Calculated properties

tetragonal CuCsBr₃ (space group I4/mmm, No. 139), uniaxially strained by +2.4% along [001], zero transverse strain
functional: MACE-MPA-0 (machine-learned potential)
elastic strain energy: 1.080 meV per atom
longitudinal stress in uniaxial tension (+) or compression (−): 0.404 GPa

monoclinic ZrTeS₄ (space group P2/m, No. 10), strained +3.6% in shear between [100] and [010]
functional: PET-OMat-S+D3(BJ) (machine-learned potential)
elastic strain energy: 0.887 meV per atom
σ_shear: 0.343 GPa